{"compound": "KNiIO6", "space_group": "P312", "method": "r2SCAN with spin–orbit coupling", "remark": "The holes are so heavy that they may hop rather than move in bands, which the calculation assumes", "intrinsic Seebeck coefficient at 900 K [μV K⁻¹]": -290}
{"compound": "germanium selenide (GeSe)", "space_group": "R-3m, #166", "method": "r2SCAN with spin–orbit coupling", "remark": "The undoped crystal's own electrons and holes change the coefficient by 10 μV/K or more up to 10¹⁹ per cm³ at 300 K, up to 10²⁰ at 600 K and up to 10²⁰ at 900 K, and the second set's often at heavier doping and lower temperature too. Those values, of which some even have their sign reversed, hang on the gap, and on giving electrons and holes the same relaxation time. r2SCAN usually makes a gap too narrow. HSE06 gives these bands a gap of 0.23 eV", "intrinsic Seebeck coefficient along the a axis at room temperature [μV K⁻¹]": -191, "intrinsic Seebeck coefficient along the a axis at 600 K [μV K⁻¹]": -116, "intrinsic Seebeck coefficient along the a axis at 900 K [μV K⁻¹]": -90, "intrinsic Seebeck coefficient along the c axis at room temperature [μV K⁻¹]": -8, "intrinsic Seebeck coefficient along the c axis at 600 K [μV K⁻¹]": -26, "intrinsic Seebeck coefficient along the c axis at 900 K [μV K⁻¹]": -34}
{"compound": "AgSn2TeS3", "space_group": "R-3m, #166", "method": "HSE06 with spin–orbit coupling", "intrinsic Seebeck coefficient along the a axis at room temperature [μV K⁻¹]": -754, "intrinsic Seebeck coefficient along the a axis at 600 K [μV K⁻¹]": -412, "intrinsic Seebeck coefficient along the a axis at 900 K [μV K⁻¹]": -305, "intrinsic Seebeck coefficient along the c axis at room temperature [μV K⁻¹]": 339, "intrinsic Seebeck coefficient along the c axis at 600 K [μV K⁻¹]": 213, "intrinsic Seebeck coefficient along the c axis at 900 K [μV K⁻¹]": 137}
{"compound": "SrZrN2", "space_group": "R-3m, #166", "method": "r2SCAN with spin–orbit coupling", "remark": "The undoped crystal's own electrons and holes change the coefficient by 10 μV/K or more up to 10¹⁸ per cm³ at 600 K and up to 10¹⁹ at 900 K, and the second set's often at heavier doping and lower temperature too. Those values, of which some even have their sign reversed, hang on the gap, and on giving electrons and holes the same relaxation time. r2SCAN usually makes a gap too narrow. HSE06 gives these bands a gap of 1.15 eV", "intrinsic Seebeck coefficient along the a axis at room temperature [μV K⁻¹]": -268, "intrinsic Seebeck coefficient along the a axis at 600 K [μV K⁻¹]": -168, "intrinsic Seebeck coefficient along the a axis at 900 K [μV K⁻¹]": -145, "intrinsic Seebeck coefficient along the c axis at room temperature [μV K⁻¹]": -721, "intrinsic Seebeck coefficient along the c axis at 600 K [μV K⁻¹]": -424, "intrinsic Seebeck coefficient along the c axis at 900 K [μV K⁻¹]": -301}
{"compound": "bulk Janus 3R-molybdenum sulfide selenide", "method": "r2SCAN with spin–orbit coupling", "remark": "The undoped crystal's own electrons and holes change the coefficient by 10 μV/K or more up to 10¹⁸ per cm³ at 900 K, and the second set's often at heavier doping and lower temperature too. Those values hang on the gap, and on giving electrons and holes the same relaxation time. r2SCAN usually makes a gap too narrow. HSE06 gives these bands a gap of 1.34 eV", "intrinsic Seebeck coefficient at 600 K [μV K⁻¹]": -116, "intrinsic Seebeck coefficient at 900 K [μV K⁻¹]": -64}
{"compound": "Bi2Ge3Te6", "space_group": "R-3m, #166", "method": "HSE06 with spin–orbit coupling", "intrinsic Seebeck coefficient along the a axis at room temperature [μV K⁻¹]": 175}
{"compound": "ordered Hg0.2Cd0.8S", "space_group": "R3m, #160", "method": "r2SCAN with spin–orbit coupling", "remark": "The undoped crystal's own electrons and holes change the coefficient by 10 μV/K or more up to 10¹⁸ per cm³ at 900 K, and the second set's often at heavier doping and lower temperature too. Those values hang on the gap, and on giving electrons and holes the same relaxation time. r2SCAN usually makes a gap too narrow. HSE06 gives these bands a gap of 1.54 eV", "intrinsic Seebeck coefficient along the a axis at 600 K [μV K⁻¹]": -561, "intrinsic Seebeck coefficient along the a axis at 900 K [μV K⁻¹]": -374, "intrinsic Seebeck coefficient along the c axis at 600 K [μV K⁻¹]": -805, "intrinsic Seebeck coefficient along the c axis at 900 K [μV K⁻¹]": -526}
{"compound": "ordered Ge0.4375Si0.5625", "space_group": "Pm, #6", "method": "HSE06 with spin–orbit coupling", "intrinsic Seebeck coefficient at 600 K [μV K⁻¹]": -27, "intrinsic Seebeck coefficient at 900 K [μV K⁻¹]": -7}
{"compound": "TaPtTe5", "space_group": "Cmcm", "method": "r2SCAN with spin–orbit coupling", "remark": "The undoped crystal's own electrons and holes change the coefficient by 10 μV/K or more up to 10²¹ per cm³ at 300 K, up to 10²¹ at 600 K and up to 10²¹ at 900 K, and the second set's often at heavier doping and lower temperature too. Those values, of which some even have their sign reversed, hang on the overlap, and on giving electrons and holes the same relaxation time. r2SCAN can close a real gap", "intrinsic Seebeck coefficient along the a axis at room temperature [μV K⁻¹]": 6, "intrinsic Seebeck coefficient along the a axis at 600 K [μV K⁻¹]": 12, "intrinsic Seebeck coefficient along the a axis at 900 K [μV K⁻¹]": 18, "undoped thermopower at room temperature with ∇T along b [μV K⁻¹]": 19, "undoped thermopower at 600 K with ∇T along b [μV K⁻¹]": 38, "undoped thermopower at 900 K with ∇T along b [μV K⁻¹]": 56}
{"compound": "MgGe2Se3", "space_group": "Immm, #71", "method": "HSE06 with spin–orbit coupling", "intrinsic Seebeck coefficient at 600 K [μV K⁻¹]": -60, "intrinsic Seebeck coefficient at 900 K [μV K⁻¹]": -47}
{"compound": "BaBi2Nb2O9", "space_group": "I4/mmm", "method": "r2SCAN with spin–orbit coupling", "intrinsic Seebeck coefficient at 900 K [μV K⁻¹]": -819}
{"compound": "Y2ZnS4", "space_group": "Fd-3m", "method": "r2SCAN with spin–orbit coupling", "remark": "The undoped crystal's own electrons and holes change the coefficient by 10 μV/K or more up to 10¹⁸ per cm³ at 900 K, and the second set's often at heavier doping and lower temperature too. Those values hang on the gap, and on giving electrons and holes the same relaxation time. r2SCAN usually makes a gap too narrow. HSE06 gives these bands a gap of 1.61 eV", "intrinsic Seebeck coefficient at 600 K [μV K⁻¹]": -533, "intrinsic Seebeck coefficient at 900 K [μV K⁻¹]": -354}